When CaMgCoSnS4 [Pm] is calculated with DFT-r2SCAN, the M_tot per f.u. is 0.00 μ_B.
When LiMn2Pd3 [P4/nmm] is calculated with DFT-r2SCAN, the M_tot per f.u. is 0.05 μ_B.
When Mg3Al4Si3N10 [P1] is calculated with DFT-r2SCAN, the M_tot per f.u. is 0.00 μ_B.
We ran HSE03 on Ge2VSbSe5 [P3m1] (remark: another spin order may be lower) and found that its M_tot per f.u. is 2.00 μ_B.
We ran r2SCAN+rVV10 on Bi4Sb2Se9 [P-3m1] and found that its M_tot per f.u. is 0.00 μ_B.
We ran mBEEF on Mn2C [I4/mcm] (remark: another spin order may be lower) and found that its M_tot per f.u. is 4.13 μ_B.
We ran r2SCAN+rVV10 on Zn3Ga6Al4Ge3P16 [P-43n] and found that its M_tot per f.u. is 0.00 μ_B.
When CsGdCdSe3 [Cmcm] is calculated with HSE06+D3 (remark: in its own antiferromagnetic order), the M_tot per f.u. is 0.00 μ_B.
We ran r2SCAN+rVV10 on C12H8Br2CuN2O5 [P-1] and found that its M_tot per f.u. is 0.00 μ_B.
We ran AM05 on TiRh2Co [C2/m] and found that its M_tot per f.u. is 0.19 μ_B.
When Pb2NiN2 [Fmmm] is calculated with DFT-r2SCAN, the M_tot per f.u. is 0.00 μ_B.
When Mn3PbGe2 [P6/mmm] is calculated with DFT-HSE06 (remark: another spin order may be lower), the M_tot per f.u. is 8.97 μ_B.
When SrTi2ZrO6 [R32] is calculated with DFT-r2SCAN (remark: another spin order may be lower), the M_tot per f.u. is 1.99 μ_B.
When MnPtO3 [R-3] is calculated with TASK, the M_tot per f.u. is 0.00 μ_B.
When CoRh2Ir [I-4m2] is calculated with rMS-RPBEl, the M_tot per f.u. is 2.50 μ_B.
When SrTa4O11 [P6_322] is calculated with DFT-r2SCAN, the M_tot per f.u. is 0.00 μ_B.